When full-Heusler FeCo2Ga is calculated with r²SCAN+SOC, the net magnetisation per formula unit is 5.16 μ_B.
When monoclinic Zn3HfZr5N9 (Cm, no. 8) is calculated with DFT-r2SCAN, the net magnetisation per formula unit is 0.00 μ_B.